First-principles data

[r2SCAN meta-GGA] LiLaCe2N4 [Cmcm]: dNN(Li–N) = 1.97 Å, dNN(Ce–N) = 2.31 Å, dNN(La–N) = 2.53 Å